Computed values

Task: estimate the PET-OMat, harmonic, on a structure that the potential relaxed and DFT didn't result for orthorhombic HfNi2O5 [Pbam, #55].
Answer: upper edge divided by lower edge of the lowest-frequency gap in the phonon spectrum computed with a machine-learning force field (1 without a gap) 1.02, zero-point energy from a machine-learned potential 70.6 meV per atom and vibrational entropy at 298 K by a learned potential 139.2 J/(mol K)

Q: What does PET-MAD, harmonic, on a structure that the potential relaxed and DFT didn't give for orthorhombic N5WY3 [Pnma, #62]?
A: The upper edge divided by lower edge of the lowest-frequency gap in the phonon spectrum computed with a machine-learning force field (1 without a gap) is 1.13, the zero-point energy from a machine-learned potential is 63.4 meV per atom and the vibrational entropy at 298 K by a learned potential is 197.1 J/(mol K).

Task: estimate the a learned potential, harmonic, on a structure that the potential relaxed and DFT didn't result for hexagonal B4Cr3Ge [P-6m2, #187].
Answer: upper edge divided by lower edge of the lowest-frequency gap in the phonon spectrum computed with a machine-learning force field (1 without a gap) 1.04, zero-point energy from a machine-learned potential 83.8 meV per atom and vibrational entropy at 298 K by a learned potential 122.4 J/(mol K)

Q: What does PET-MAD, harmonic, on a structure that the potential relaxed and DFT didn't give for Y3InN4 [R-3m]?
A: The upper edge divided by lower edge of the lowest-frequency gap in the phonon spectrum computed with a machine-learning force field (1 without a gap) is 1, the zero-point energy from a machine-learned potential is 53.2 meV per atom and the vibrational entropy at 298 K by a learned potential is 180.0 J/(mol K).

Task: estimate the a learned potential, harmonic, on a structure that the potential relaxed and DFT didn't result for hexagonal GeNZr2 [P63/mmc, #194] (element: Ge).
Answer: upper edge divided by lower edge of the lowest-frequency gap in the phonon spectrum computed with a machine-learning force field (1 without a gap) 1.62, zero-point energy from a machine-learned potential 47.6 meV per atom, vibrational entropy at 298 K by a learned potential 103.2 J/(mol K), centroid of the Ge partial VDOS from a machine-learned force field (MLFF) 150 1/cm and rms displacement of Ge along one axis at 298 K from a machine-learned potential 0.088 Å

Task: estimate the a learned potential, harmonic, on a structure that the potential relaxed and DFT didn't result for MgO [Fm-3m] (element: Mg).
Answer: upper edge divided by lower edge of the lowest-frequency gap in the phonon spectrum computed with a machine-learning force field (1 without a gap) 1, zero-point energy from a machine-learned potential 76.6 meV per atom, vibrational entropy at 298 K by a learned potential 25.8 J/(mol K), centroid of the Mg partial VDOS from a machine-learned force field (MLFF) 360 1/cm and rms displacement of Mg along one axis at 298 K from a machine-learned potential 0.061 Å
Experiment gives it a standard entropy of 26.95 J/(mol K) (298 K, microcrystal).

Q: What does a learned potential, harmonic, on a structure that the potential relaxed and DFT didn't give for monoclinic Ge3TeZr5 [C2/c, #15]?
A: The upper edge divided by lower edge of the lowest-frequency gap in the phonon spectrum computed with a machine-learning force field (1 without a gap) is 1, the zero-point energy from a machine-learned potential is 31.9 meV per atom and the vibrational entropy at 298 K by a learned potential is 288.9 J/(mol K).

Task: estimate the PET-OMat, harmonic, on a structure that the potential relaxed and DFT didn't result for ZrVGe2 [Pbam].
Answer: upper edge divided by lower edge of the lowest-frequency gap in the phonon spectrum computed with a machine-learning force field (1 without a gap) 1, zero-point energy from a machine-learned potential 34.0 meV per atom and vibrational entropy at 298 K by a learned potential 123.6 J/(mol K)

Q: What does a learned potential, harmonic, on a structure that the potential relaxed and DFT didn't give for LiCa4InAs4 [P21]?
A: The upper edge divided by lower edge of the lowest-frequency gap in the phonon spectrum computed with a machine-learning force field (1 without a gap) is 1.06, the zero-point energy from a machine-learned potential is 31.6 meV per atom and the vibrational entropy at 298 K by a learned potential is 337 J/(mol K).

Task: estimate the PET-MAD, harmonic, on a structure that the potential relaxed and DFT didn't result for AuAl5Si4 [Pmm2].
Answer: upper edge divided by lower edge of the lowest-frequency gap in the phonon spectrum computed with a machine-learning force field (1 without a gap) 1, zero-point energy from a machine-learned potential 47.4 meV per atom and vibrational entropy at 298 K by a learned potential 248 J/(mol K)

Task: estimate the a learned potential, harmonic, on a structure that the potential relaxed and DFT didn't result for tetragonal Mg24Ni3O32SnZn4 [I4/mmm, #139].
Answer: upper edge divided by lower edge of the lowest-frequency gap in the phonon spectrum computed with a machine-learning force field (1 without a gap) 1, zero-point energy from a machine-learned potential 68.4 meV per atom and vibrational entropy at 298 K by a learned potential 1005 J/(mol K)

Q: What does a learned potential, harmonic, on a structure that the potential relaxed and DFT didn't give for hexagonal F3N [P63mc, #186]?
A: The upper edge divided by lower edge of the lowest-frequency gap in the phonon spectrum computed with a machine-learning force field (1 without a gap) is 5.74, the zero-point energy from a machine-learned potential is 75.4 meV per atom and the vibrational entropy at 298 K by a learned potential is 130.0 J/(mol K).